Calculated properties

O₈Si₃Sn (Immm, #71) by DFT (r2SCAN) -> unit cell volume 212.6 Å³, number of formula units Z 2, volume per atom 8.860 Å³
BaIn₂La (P4/mmm, #123) by DFT (r2SCAN) -> unit cell volume 139.0 Å³, number of atoms in the cell 4
Ag₃AsO₄ (P4̄3n, #218) by HISS -> unit cell volume 233.4 Å³, number of formula units Z 2, volume per atom 14.59 Å³
Cl₃CsNb (P6̄m2, #187) by r2SCAN+rVV10 -> unit cell volume (10 atoms) 272.1 Å³
O₆Ru₂Sr (P3̄1m, #162) by PET-OMAD-S (machine-learned potential) -> unit cell volume (Z = 1) 121.1 Å³
CsHfO₅Ta (C2/m, #12) by DFT (r2SCAN) -> unit cell volume 533.4 Å³, number of formula units Z 4
YNiGeSi (Cmcm) by DFT (PBEsol) -> unit cell volume (Z = 4) 263.4 Å³
HfTi2N4 (Cmcm) by DFT (r2SCAN) -> unit cell volume 287.8 Å³, number of formula units Z 4, volume per atom 10.28 Å³
Al₄As₂GeI₂ (C222₁, #20) by HSE06+D3 -> unit cell volume (Z = 4) 961.9 Å³
Cl₄EuSn (P4/mmm, #123) by r2SCAN+rVV10 -> unit cell volume (Z = 1) 162.4 Å³, volume per atom 27.06 Å³
C₂SiTi (P3m1, #156) by optB86b-vdW -> unit cell volume 93.94 Å³, number of formula units Z 2, volume per atom 11.74 Å³
Cu₄GeHg₂S₄Se₄Si (P1, #1) by DFT (PBEsol) -> unit cell volume (16 atoms) 332.0 Å³